Calculated properties

Formula & Space group & Theory & Total spin moment [μB/formula unit] \\
\hline
UTeO6 & #148 & r²SCAN & 0.00 \\